CaAg$_{6}$Sn$_{2}$ (space group P4/mmm) | DFT (PBEsol) | volume of the unit cell 186.5 Å³ | number of atoms in the cell 9
rutile-type ruthenium dioxide | DFT (PBEsol) | volume of the unit cell (6 atoms) 61.72 Å³
ordered Sc$_{0.5}$In$_{0.5}$N (space group P3m1) | DFT (PBEsol) | volume of the unit cell 59.78 Å³ | number of atoms in the cell 4
SrMgGaAl2 (space group Imm2) | SevenNet-l3i5 (machine-learned potential) | volume of the unit cell (10 atoms) 231.2 Å³
Nb$_{2}$MoNi (space group P4/mmm) | SCAN+rVV10 | volume of the unit cell (Z = 1) 61.36 Å³
ThOs$_{2}$B$_{2}$ (space group I4/mmm) | r2SCAN meta-GGA | volume of the unit cell (Z = 2) 153.7 Å³
arsenic trioxide (space group C2) | rVV10 | volume of the unit cell 172.5 Å³ | number of atoms in the cell 10
Sr$_{2}$H$_{2}$Po (space group I4/mmm) | r2SCAN meta-GGA | volume of the unit cell (Z = 2) 235.7 Å³ | volume per atom 23.57 Å³
ZrTi$_{2}$N$_{2}$O (space group I4mm) | MACE-MPA-0 (machine-learned potential) | volume of the unit cell 129.7 Å³ | number of atoms in the cell 12
UFeSi$_{2}$ (space group Pbcm) | r2SCAN meta-GGA | volume of the unit cell (16 atoms) 258.1 Å³
K6OTe2 (space group P-3m1) | PET-OMat-S (machine-learned potential) | volume of the unit cell (Z = 1) 304.6 Å³
Ba$_{2}$Mg$_{4}$SbAs$_{3}$ (space group Cm) | PET-OMAD-S (machine-learned potential) | volume of the unit cell 555.2 Å³ | number of formula units Z 2
HfW$_{2}$TiO$_{8}$ (space group Cmmm) | DFT (PBE) | volume of the unit cell 278.9 Å³ | number of formula units Z 2
SnSi$_{3}$ (space group P3m1) | DFT (PBE) | volume of the unit cell 192.0 Å³ | number of formula units Z 2
GeSb2Te4 (space group C2/m) | r2SCAN+rVV10 | volume of the unit cell 443.2 Å³ | number of atoms in the cell 14
GaBN2 (space group P3m1) | WC | volume of the unit cell (4 atoms) 35.33 Å³
thorutite (thorium titanate) | r2SCAN meta-GGA | volume of the unit cell 232.0 Å³ | number of atoms in the cell 18 | volume per atom 12.89 Å³
HfAuAg$_{2}$ (space group I4/mmm) | DFT (PBEsol) | volume of the unit cell (Z = 2) 140.0 Å³
TaTiB$_{2}$ (space group R-3m) | MACE-MPA-0 (machine-learned potential) | volume of the unit cell (hexagonal axes, Z = 3) 141.9 Å³
LuScVMoC$_{4}$ (space group P-6m2) | DFT (PBEsol) | volume of the unit cell (Z = 2) 176.2 Å³
Be$_{2}$SnGe$_{2}$As$_{2}$Te (space group P-4m2) | r2SCAN+rVV10 | volume of the unit cell 179.6 Å³ | number of atoms in the cell 8
Mn$_{2}$B$_{2}$Si (space group Cmmm) | DFT-LDA | volume of the unit cell 81.12 Å³ | number of atoms in the cell 10
PbSn4S2Te3 (space group I4/mmm) | DFT (PBEsol) | volume of the unit cell 576.7 Å³ | number of atoms in the cell 20 | volume per atom 28.83 Å³
Cd$_{2}$OSe (space group I-42d) | r2SCAN+D4 | volume of the unit cell (16 atoms) 341.4 Å³
Co$_{5}$Ir$_{7}$ (space group Cmmm) | DFT (PBEsol) | volume of the unit cell (24 atoms) 301.4 Å³
SrCa$_{2}$Te$_{3}$ (space group Immm) | DFT (PBEsol) | volume of the unit cell 393.5 Å³ | number of atoms in the cell 12 | volume per atom 32.80 Å³
Zr$_{2}$AuZn (space group P4/mmm) | AM05 | volume of the unit cell (Z = 1) 73.71 Å³ | volume per atom 18.43 Å³
Sr2CeMnO6 (space group P21/c) | r2SCAN+U | volume of the unit cell 268.6 Å³ | number of atoms in the cell 20
InSbSeTe$_{2}$ (space group C2/m) | r2SCAN+D3(BJ) | volume of the unit cell (Z = 4) 609.0 Å³
Al$_{2}$BNP$_{2}$ (space group Cm) | r2SCAN meta-GGA | volume of the unit cell (12 atoms) 166.9 Å³
AlScInN$_{3}$ (space group Imm2) | PET-OMat-S (machine-learned potential) | volume of the unit cell (Z = 2) 132.8 Å³ | volume per atom 11.07 Å³
CrB-type calcium monosilicide | WC | volume of the unit cell 184.9 Å³ | number of atoms in the cell 8 | volume per atom 23.11 Å³